## CsCeCuS3 (space group Cmcm)
r2SCAN+rVV10 results
ΔHf: -1.63 eV per atom

## Sc2Pd6B (space group R-3m)
r²SCAN results
imaginary part of the dielectric constant due to interband transitions at 3 eV: 16
imaginary part of the dielectric constant due to interband transitions at 5 eV: 7.9

## Cu3In3Ta2S8 (space group C2)
r²SCAN results
electron DOS mass mde: 3.2 mₑ
NC (300 K): 1.5e+20 cm^-3
spacing of the two lowest CBs: 0.03 eV
mh: 2.5 mₑ
valence band DOS mass: 3.9 mₑ
300 K effective density of valence-band states NV: 2e+20 cm^-3

## Ca2NiMnO6 (space group P312), at T = 600 K
r2SCAN+U results
lattice contribution to the thermal conductivity: 7.8 W/(m K)
phonon thermal conductivity of the isotopically pure crystal: 7.8 W/(m K)
polycrystalline lattice thermal conductivity (100 nm grain size): 6.4 W/(m K)
phonon thermal diffusivity: 2.5 mm²/s
isochoric heat capacity per unit volume: 3.07 MJ/(m³ K)
anharmonic phonon linewidth as a percentage of phonon frequency (weighted by heat capacity): 2.9

## paramontroseite VO2, O vacancy migration, ion charge: -2, path: the easiest
HSE06 on a learned potential's paths results
migration energy barrier: 0.45 eV

## C8H6Cl2LiN2O5 (space group P-1)
r2SCAN+rVV10 results
average atomic basin volume of lithium from Bader analysis: 3.1 Å³
average atomic basin volume of carbon from Bader analysis: 8.1 Å³
average atomic basin volume of oxygen from Bader analysis: 18.9 Å³
average atomic basin volume of nitrogen from Bader analysis: 20.8 Å³
average atomic basin volume of hydrogen from Bader analysis: 2.0 Å³
average atomic basin volume of chlorine from Bader analysis: 28.0 Å³

## ReW3S7Te (space group P3m1)
SCAN+rVV10 results
remark: doubtful
average DOS within approximately ±0.4 eV of the Fermi level: 0.265 states/eV per atom
spin polarisation of the electronic states near the Fermi level: 18.44 %
maximum atom-resolved spin moment: 0.511 μ_B

## Mn2TiAl (space group Fm-3m), (210) surface
r²SCAN results
γ_surf: 1.91 J/m2

## BaLa2CuS5 (space group I4/mcm)
r²SCAN results
theoretical density: 4.94 g/cm^3

## CaYAu2Ga4 (space group Amm2), (100) surface plane, CaAu-terminated, with Ga beneath
r²SCAN results
work function Φ: 2.80 eV

## AgIn4AlSe8 (space group P-42m)
DFT-LDA results
remark: doubtful: the gap is so narrow that the bands may be inverted
electron effective mass: 0.08 mₑ

## ScTaO4 (space group Pnc2), F-on-O substitution, Wyckoff 4c, x = 0.19, y = 0.21, z = 0.29
r2SCAN with HSE06 band edges results
remark: further charges may be stable
zero-phonon line for hole capture in charge state 0: 4.69 eV
Franck–Condon relaxation energy on hole trapping by the 0 charge state: 0.87 eV
average phonon energy for hole capture in charge state 0: 86 meV
HR factor S, lower limit (h⁺ capture, charge state 0): 10.1
classical activation energy for non-radiative capture of a hole by the defect with charge 0: 4.22 eV
emission peak energy for radiative hole capture in charge state 0: 3.82 eV